According to DFT-r2SCAN, MgRh2Bi (P4/mmm) has a bare Drude plasma energy of 5.65 eV, a lowest bare plasma energy over all polarisations of 4.49 eV, a ħω of the lowest plasmon of 15.80 eV, an opaque-surface solar absorptance α_sol of 41 %, a visible light transmittance of a 10 nm film of 21 % and a width of the energy range where the principal components of Re ε differ in sign of 0.00 eV.